First-principles data

formula; space group; theory; result
tetragonal scheelite BVO; -; PBE+D3; "volume of the conventional unit cell 307.7 Å³; number of formula units Z 4; volume per atom 12.82 Å³"
V₂YLaO₈; I4̄m2; r2SCAN; "cell volume 342.0 Å³; number of formula units Z 2; volume per atom 14.25 Å³"